Calculated properties

We ran MS-PBEl on Ti2Pt3S3Se7 (P3m1) (+5.4% shear strain between [11-20] and [1-100]) and found that its DOS near E_F (about ±0.4 eV) is 0.215 states/eV per atom.
We ran r2SCAN+U on MnTaVO6 (P-31c) and found that its conduction-band effective mass is 5.80 mₑ.
When Li4NiCuGa2 (P-4m2) is calculated with DFT (r2SCAN), the closest Li–Ga contact distance is 2.51 Å, the closest Ni–Ga contact distance is 2.51 Å, the shortest Li–Li distance is 2.55 Å and the closest Li–Cu contact distance is 2.56 Å.
When B6 Co4 O13 (I-43m) is calculated with r2SCAN+U and HSE06, the static relative permittivity is 7.0.
When oxygen-site bromine (site 1 of 3) in Cu3 O5 Sr2 (Cmmm) (doped with 20% bromine) is calculated with DFT (PBEsol), the DOS near E_F (about ±0.4 eV) is 0.168 states/eV per atom.
We ran hybrid DFT (HSE06) on Cd1 Mg1 O2 (Cmc21) and found that its calculated minimum direct band gap is 1.976 eV.
We ran r2SCAN+rVV10 on C4H10N3O5P (P-1) and found that its calculated E_gap is 3.33 eV.
When amorphous Si-Y-O-N (cation ratio Si:Y = 86:14, N/(N+O) = 0.72) is calculated with r2SCAN+rVV10 (remark: a learned potential made the glass), the density ρ is 3.32 g cm⁻³.
We ran OFR2 on Pb substituting for Zr in ZrNb3C2N2 (P4/mmm) (1 in 4) (remark: doubtful: it includes the strain energy of another functional's geometry) and found that its substitutional energy is 7.50 eV.
We ran Stillinger-Weber (force field) on Hg2ZnSeTe2 (I-4m2) and found that its second-order elastic constant C44 is 19.56 GPa, its Poisson's ratio (Voigt–Reuss–Hill average) is 0.342, its aggregate compressional wave velocity V_P is 3.089 km s⁻¹, its polycrystalline shear wave velocity is 1.515 km s⁻¹ and its Debye temperature (elastic) is 163.1 K.
We ran r2SCAN with HSE06 band edges on sulfur-site fluorine in Al1 Cu1 Hg2 S4 (I-4) and found that its charge-state transition level (-1/+1) referenced to the VBM is 1.04 eV and its charge-state transition level (-1/+1) under the CBM is 0.29 eV.
When Mg1 Te4 Y2 (Fd-3m) (at T = 300 K) is calculated with r2SCAN+rVV10, the size of cubic forces relative to harmonic forces in per cent for classical thermal motion is 21, the percent 4-phonon contribution to τ⁻¹ of heat-carrying phonons is 12 and the percentage contribution of tunneling to thermal conductivity is 4.
We ran r2SCAN + SOC on electrons in As4 Ba2 In2 Sr1 (C2/m) (remark: The undoped crystal's own electrons and holes change the coefficient by 10 μV/K or more up to 10¹⁸ per cm³ at 600 K and up to 10¹⁹ at 900 K, and the second set's often at heavier doping and lower temperature too. Those values hang on the gap, and on giving electrons and holes the same relaxation time. r2SCAN usually makes a gap too narrow. HSE06 gives these bands a gap of 0.73 eV) and found that its thermoelectric power (TEP) at 900 K with doping of 1e+18 per cubic centimetre is -166 μV/K, its thermoelectric power (TEP) at 900 K with doping of 1e+19 per cubic centimetre is -296 μV/K, its thermoelectric power (TEP) at 900 K with doping of 1e+20 per cubic centimetre is -217 μV/K and its thermoelectric power (TEP) at 900 K with doping of 1e+21 per cubic centimetre is -49 μV/K.
When B3 Co1 La1 O7 (Cmme) is calculated with r2SCAN+U, the hydrostatic pressure coefficient of the energy gap is -8.6 meV/GPa, the calculated dE_g/d ln V is 1.75 eV, the calculated slope of the minimum direct gap vs. ln(V/V_0) is 1.75 eV, the logarithmic volume derivative of the magnetic moment is 0.02 and the bulk modulus (K) is 203 GPa.
When P1 Ru1 Sr1 (P4/nmm) is calculated with r2SCAN+rVV10, the exfoliation energy (E_exf) is 61.2 meV/Å², the energy cost per atom of exfoliating a layer is 164 meV/atom, the monolayer density of states at the Fermi level is 0.61 per eV per atom, the monolayer work function is 3.13 eV and the monolayer total magnetic moment is 0.59 μB per formula unit.
When samarium-site magnesium in Co1 O6 Sc1 Sm2 (P21/c) is calculated with r2SCAN with HSE06 band edges (remark: further charges may be stable), the emission bandwidth at 300 K for electron capture by a center of charge 0 is 0.55 eV.